DFT results

Task: estimate the r²SCAN result for the 99Ru Mössbauer parameters of V6Ru5Pt (space group No. 71).
Answer: mean isomer shift against Ru metal 0.08 mm/s

Q: What does r²SCAN give for the 99Ru Mössbauer parameters of Ru6Ga5Ge (space group No. 65)?
A: The mean isomer shift against Ru metal is -0.59 mm/s.

Q: What does r²SCAN give for the 99Ru Mössbauer parameters of NiRu3P4 (space group No. 6)?
A: The mean isomer shift against Ru metal is -0.42 mm/s.

Task: estimate the r²SCAN result for the 99Ru Mössbauer parameters of Zr2Ru3Ga2 (space group No. 12).
Answer: mean isomer shift against Ru metal -0.31 mm/s

Task: estimate the r²SCAN result for the 99Ru Mössbauer parameters of Sc6Ru2Bi (space group No. 71).
Answer: mean isomer shift against Ru metal 0.23 mm/s

Q: What does r²SCAN give for the 99Ru Mössbauer spectrum of Zr3TaRu4 (space group Pmmm)?
A: The mean isomer shift against Ru metal is -0.05 mm/s.

Task: estimate the r²SCAN result for the 99Ru Mössbauer parameters of RuAs3O9 (space group No. 2).
Answer: mean isomer shift against Ru metal -0.62 mm/s

Q: What does r²SCAN give for the 99Ru Mössbauer parameters of VW2Ru9 (space group No. 123)?
A: The mean isomer shift against Ru metal is 0.06 mm/s.